Calculated properties

formula & symmetry & system & method & remark & result \\
\hline
Ba3LaHf2O9 & P-3m1 & - & r²SCAN & - & net moment 0.07 μB per atom \\
TiCuZnGa & Pmmm, orthorhombic & - & r²SCAN & - & absorption of a small sphere in water (400 to 700 nm) 16 μm²/μm³; absorption of a small sphere in water (700 to 1350 nm) 7.7 μm²/μm³ \\
MnO(PO4) & C2/c, monoclinic & - & r²SCAN+U & - & elastic constant (C46) 4.9 GPa \\
MgNiAu6 & P4/mmm, tetragonal & - & r²SCAN & - & net moment 0.03 μB per atom \\
HZO & I4_1md, tetragonal & - & r²SCAN & - & isochoric specific heat at 298 K 0.339 J/(g K) \\
Ba2CaZn3O3S3 & R3, rhombohedral & - & r²SCAN & - & mean electron mass 0.27 electron masses \\
Ba2SrCa & P4mm, tetragonal & cesium replacing barium (Cs(Ba)) (next to 8 Ba, 4 Ca and 2 Sr), 1-in-16 replacement & r²SCAN & - & lattice constant a 4.990 Å; lattice constant c 9.315 Å; mean distance from the doped site to its 14 nearest neighbours 4.596 Å; change in volume per atom 1.365 % \\
CsVAs2S7 & C2, monoclinic & - & GGA-PBEsol & - & net moment 0.15 μB per atom \\
Sn6Se5Te & C2/m, monoclinic & 2 GPa & r²SCAN & - & volume 27.1 Å³ per atom \\
BaInPdCd & R3m, rhombohedral & - & GGA-PBEsol & - & energy of formation -0.46 eV per atom \\
Ge5Si9C2 & Pm & Sn substituting for Si (site 4 of 9), 1 in 18 & r²SCAN & - & lattice constant a 6.471 Å; lattice constant b 3.750 Å; lattice constant c 12.40 Å; mean distance from the doped site to its 4 nearest neighbours 2.503 Å; change in volume per atom 2.087 % \\
V12AlAs3 & Pmmm, orthorhombic & - & r²SCAN & - & volume 13.2 Å³ per atom \\
Ni2In9 & P2/m & - & r²SCAN & - & interband ε2 (0.5 eV) 156; interband ε2 (0.75 eV) 93; interband ε2 (1 eV) 58; interband ε2 (1.25 eV) 45; interband ε2 (1.5 eV) 36; interband ε2 (2 eV) 24 \\
Li8Ta2O9 & P-1, triclinic & lithium-site vacancy (V(Li)), on the 2i (0.45, 0.12, 0.26) site & r²SCAN with HSE06 band edges & - & zero phonon line (electron capture at charge 0) 3.94 eV; relaxation energy (electron capture at charge 0) 1.69 eV; mean phonon energy (electron capture at charge 0) 61 meV; lower bound on the Huang Rhys factor (electron capture at charge 0) 27.5; classical barrier to nonradiative capture (electron capture at charge 0) 0.75 eV; emission peak if radiative (electron capture at charge 0) 2.25 eV \\
C24H16Cl4Cu2FeN8 & P-1 & 57Fe Mössbauer spectrum & r²SCAN+rVV10 & - & isomer shift against α-iron (Fe) 0.27 mm/s; quadrupole splitting (Fe) 0.73 mm/s; field gradient Vzz (Fe) 4.14 ×10²¹ V/m²; field gradient's asymmetry (Fe) 0.57 \\
Al2SbAs & P-42_1m, tetragonal & (2+2) SL & HSE & - & onset of strong absorption (10 per μm) 2.978 eV; reflectance at 589 nm 28.25 %; refractive index at 589 nm 3.269; extinction coefficient at 589 nm 0.010; refractive index at 193 nm 1.441; extinction coefficient at 193 nm 2.719 \\
K3OBr & P4/mbm & (100) surface, 10.9 Å film & SCAN+rVV10 & - & calculated band gap 0.93 eV \\
Pt2CuAl3 & Cmmm, orthorhombic & - & LDA (VWN) & - & calculated band gap 0.00 eV \\
boron suboxide & R-3m, rhombohedral & nitrogen replacing oxygen (N(O)) & r²SCAN with HSE06 band edges & further charges may be stable & unpaired electrons (charge 0) 1; unpaired electrons (charge -1) 0.00 \\
Na2NiS2 & Ibam & - & PET-OMat-S (machine-learned potential) & not the ground state & bulk modulus 36 GPa \\
K2CdZrO4 & P2/m, monoclinic & - & r²SCAN & - & electrons per atom (filled shells, O 2p) 5.1; band centre from the valence band top (filled shells, O 2p) -2.08 eV \\
orthorhombic Bi2MoO6 & - & hole transport & HSE06 + SOC & - & highest power factor over relaxation time (300 K) 6.7 ×10¹⁰ W/(m K² s); highest power factor over relaxation time (600 K) 12 ×10¹⁰ W/(m K² s) \\
NaH4I & Immm, orthorhombic & - & r²SCAN & - & r2SCAN gap without the coupling 5.08 eV \\
Cs2Sr2BiSb & P4mm & - & r²SCAN+rVV10 & - & vibrational free energy (50 K) 10 meV/atom; vibrational free energy (100 K) -1 meV/atom; vibrational free energy (200 K) -40 meV/atom; vibrational free energy (298 K) -91 meV/atom; vibrational free energy (600 K) -293 meV/atom; vibrational free energy (1000 K) -621 meV/atom \\